Calculations on tetragonal Al3 Ga1 Pt4 Sr2 in P4̄m2 with DFT-r2SCAN yield an energy above hull of 7 meV/atom, a cohesive energy of 5.02 eV/atom, a states at Fermi level of 0.46 per eV per atom, an unenhanced Sommerfeld coefficient of 10.8 mJ/(mol K²), a density of 9.31 g/cm³ and a formation energy with spin-orbit coupling of -1.005 eV/atom.